With DFT-r2SCAN, we obtain for LaPtGe (space group I41md, #109) an intrinsic London penetration depth calculated with r²SCAN of 91 nm, a clean-limit coherence length (r2SCAN) of 40 nm, a relative spread of the superconducting gap Δk across the Fermi surface in r2SCAN of 54 % and a λ⟨ω²⟩ (r2SCAN) of 122 meV².